{"formula": "PtAuZn", "sg": "I4mm", "xc": "LDA", "volume of the conventional unit cell [Å³]": 88.19, "number of formula units Z": 2}
{"formula": "K4AuI2Cl", "sg": "P2/m, monoclinic", "xc": "MACE-MPA-0+D3(BJ) (machine-learned potential)", "volume of the conventional unit cell (Z = 1) [Å³]": 303.2}
{"formula": "gallium selenide (Ga2Se5)", "sg": "I4/m, tetragonal", "xc": "r²SCAN", "volume of the conventional unit cell (14 atoms) [Å³]": 353.9, "volume per atom [Å³]": 25.28}
{"formula": "lithium palladium fluoride (Li2PdF4)", "sg": "I4/m, tetragonal", "xc": "r²SCAN+rVV10", "volume of the conventional unit cell (14 atoms) [Å³]": 173.5, "volume per atom [Å³]": 12.39}
{"formula": "NbRu3 intermetallic", "sg": "P63/mmc, hexagonal", "xc": "r²SCAN+SOC", "volume of the conventional unit cell [Å³]": 116.2, "number of formula units Z": 2}
{"formula": "ordered Ta0.5Nb0.5CoGe", "sg": "P-4m2, tetragonal", "xc": "GGA-PBEsol", "volume of the conventional unit cell [Å³]": 89.78, "number of atoms in the cell": 6}
{"formula": "thorium hafnium oxide (ThHfO4)", "sg": "C2/c, monoclinic", "xc": "r²SCAN", "volume of the conventional unit cell (Z = 4) [Å³]": 325.4}
{"formula": "vanadium carbide (V5C6)", "sg": "Cmmm, orthorhombic", "xc": "r²SCAN", "volume of the conventional unit cell [Å³]": 187.9, "number of atoms in the cell": 22}
{"formula": "MgRhCuIn", "sg": "Pmmm", "xc": "r²SCAN", "volume of the conventional unit cell [Å³]": 62.64, "number of formula units Z": 1, "volume per atom [Å³]": 15.66}
{"formula": "Ag9Cu intermetallic", "sg": "P4/m, tetragonal", "xc": "EAM (force field)", "volume of the conventional unit cell [Å³]": 165.9, "number of atoms in the cell": 10}
{"formula": "calcium fluoride", "sg": "Pnnm, orthorhombic", "xc": "GGA-PBEsol", "volume of the conventional unit cell [Å³]": 94.45, "number of atoms in the cell": 6, "volume per atom [Å³]": 15.74}
{"formula": "protactinium cobalt germanide (Pa3Co2Ge3)", "sg": "Cmcm, orthorhombic", "xc": "r²SCAN", "volume of the conventional unit cell (32 atoms) [Å³]": 595.2}
{"formula": "cesium lithium gold fluoride (Cs2LiAu3F12)", "sg": "R-3, rhombohedral", "xc": "r²SCAN", "volume of the conventional unit cell (hexagonal axes) [Å³]": 922.3, "number of formula units Z": 3}
{"formula": "strontium niobium oxide (Sr3Nb2O8)", "sg": "R-3m, rhombohedral", "xc": "HSE06", "volume of the conventional unit cell (hexagonal axes, Z = 3) [Å³]": 615.8, "volume per atom [Å³]": 15.79}
{"formula": "Ga2SiSe", "sg": "Fdd2, orthorhombic", "xc": "MACE-MPA-0 (machine-learned potential)", "volume of the conventional unit cell [Å³]": 754.8, "number of atoms in the cell": 32}
{"formula": "TiZnRhGa intermetallic", "sg": "I-4m2, tetragonal", "xc": "r²SCAN", "volume of the conventional unit cell (Z = 2) [Å³]": 113.8}
{"formula": "Cs3Bi3Te2SSe3", "sg": "Cm", "xc": "GGA-PBEsol", "volume of the conventional unit cell [Å³]": 832.0, "number of atoms in the cell": 24, "volume per atom [Å³]": 34.67}
{"formula": "ordered CuIn1.5Ga0.5", "sg": "P-4m2, tetragonal", "xc": "GGA-PBEsol", "volume of the conventional unit cell [Å³]": 116.1, "number of atoms in the cell": 6}
{"formula": "calcium manganese rhenium selenide (Ca3MnReSe7)", "sg": "I4mm, tetragonal", "xc": "PET-OMat-S (machine-learned potential)", "volume of the conventional unit cell [Å³]": 615.7, "number of atoms in the cell": 24}
{"formula": "cesium potassium selenide (Cs3KSe2)", "sg": "P-4m2, tetragonal", "xc": "PET-OMAD-S (machine-learned potential)", "volume of the conventional unit cell [Å³]": 270.1, "number of formula units Z": 1}
{"formula": "zinc germanium nitride", "sg": "P3m1, trigonal", "xc": "MACE-MPA-0 (machine-learned potential)", "volume of the conventional unit cell [Å³]": 48.31, "number of atoms in the cell": 4, "volume per atom [Å³]": 12.08}
{"formula": "zirconium titanium cobalt germanide (Zr3TiCo4Ge4)", "sg": "Pm, monoclinic", "xc": "GGA-PBEsol", "volume of the conventional unit cell [Å³]": 175.8, "number of formula units Z": 1}
{"formula": "FeCoNi4Zn2C2", "sg": "I4/mmm, tetragonal", "xc": "PET-OMat-S (machine-learned potential)", "volume of the conventional unit cell (20 atoms) [Å³]": 210.7, "volume per atom [Å³]": 10.54}
{"formula": "C6H8Na2O11S2", "sg": "P-1, triclinic", "xc": "r²SCAN+rVV10", "volume of the conventional unit cell [Å³]": 558.5, "number of atoms in the cell": 58, "volume per atom [Å³]": 9.630}